Task: estimate the DFT (r2SCAN) result for LaAuAs₂ (lanthanum gold arsenide) (P2₁/m).
Answer: volume of the conventional unit cell 193.5 Å³, number of formula units Z 2 and volume per atom 24.19 Å³

Q: What does hybrid DFT (HSE06) give for intermetallic Ti₂IrAl₈ (P4/mmm)?
A: The volume of the conventional unit cell (11 atoms) is 175.3 Å³.

Q: What does r2SCAN+rVV10 give for Cl₉K₃Sb₂ (P3̄m1)?
A: The volume of the conventional unit cell (14 atoms) is 420.7 Å³.

Task: estimate the DFT-PBEsol result for Hf₃SnO₈ (hafnium tin oxide) (Fmm2).
Answer: volume of the conventional unit cell (48 atoms) 528.1 Å³

Q: What does DFT (r2SCAN) give for intermetallic La₂Rh₃Bi₂ (I2₁3)?
A: The volume of the conventional unit cell is 691.3 Å³ and the number of atoms in the cell is 28.

Q: What does DFT-PBEsol give for YSc₂Hf₃C₆ (yttrium scandium hafnium carbide) (C2/m)?
A: The volume of the conventional unit cell (24 atoms) is 308.3 Å³ and the volume per atom is 12.85 Å³.

Task: estimate the DFT-PBEsol result for Sn2Ge3Se4Te (Cm).
Answer: volume of the conventional unit cell 493.6 Å³ and number of atoms in the cell 20

Task: estimate the DFT-PBEsol result for intermetallic HfNiAl₅ (P4/mmm).
Answer: volume of the conventional unit cell (7 atoms) 110.9 Å³

Q: What does r2SCAN+rVV10 give for Cs₃Cd₂Br₇ (cesium cadmium bromide) (I4/mmm)?
A: The volume of the conventional unit cell is 860.2 Å³ and the number of formula units Z is 2.

Q: What does DFT-PBEsol give for BaPbHf₂O₆ (barium lead hafnium oxide) (Imm2)?
A: The volume of the conventional unit cell (20 atoms) is 285.6 Å³.

Q: What does DFT (r2SCAN) give for intermetallic Rh₇In (Fm3̄m)?
A: The volume of the conventional unit cell is 458.9 Å³, the number of atoms in the cell is 32 and the volume per atom is 14.34 Å³.

Task: estimate the DFT (r2SCAN) result for NaCmSiO₄ (Pnma).
Answer: volume of the conventional unit cell (28 atoms) 390.9 Å³ and volume per atom 13.96 Å³

Task: estimate the r2SCAN+rVV10 result for Th2BI2 (R-3m).
Answer: volume of the conventional unit cell (hexagonal axes, 15 atoms) 466.8 Å³ and volume per atom 31.12 Å³

Q: What does DFT-PBEsol give for intermetallic Ta₈Sn (I4/mmm)?
A: The volume of the conventional unit cell (18 atoms) is 324.9 Å³.

Q: What does DFT-PBEsol give for BeZnTe₂ (beryllium zinc telluride) (P4̄m2)?
A: The volume of the conventional unit cell (4 atoms) is 99.76 Å³ and the volume per atom is 24.94 Å³.

Q: What does DFT (r2SCAN) give for Zr₂O (zirconium oxide) (Pnnm)?
A: The volume of the conventional unit cell (6 atoms) is 95.28 Å³ and the volume per atom is 15.88 Å³.